Calculated properties

DFT (r2SCAN) gives Hf2Cu4ZnAl (P-3m1) a mean interband ε2 from 800 to 2500 nm of 28. DFT (r2SCAN) predicts that Mg2Cu4Au3 (#12) has a mean interband ε2 from 800 to 2500 nm of 27. DFT (r2SCAN) predicts that Zr3PdAl3Ge2 (#189) has a mean interband ε2 from 800 to 2500 nm of 32. DFT (r2SCAN) predicts that Lu5Ir3 (#193) has a mean interband ε2 from 800 to 2500 nm of 39. DFT (r2SCAN) gives HfTiRh (#107) a mean interband ε2 from 800 to 2500 nm of 41. DFT (r2SCAN) gives MgRu2Zn (P4mm) a mean interband ε2 from 800 to 2500 nm of 24. DFT (r2SCAN) gives Pr3Pt2 (#148) a mean interband ε2 from 800 to 2500 nm of 44. DFT (r2SCAN) predicts that NbRu3Ga2 (P4/mmm) has a mean interband ε2 from 800 to 2500 nm of 14.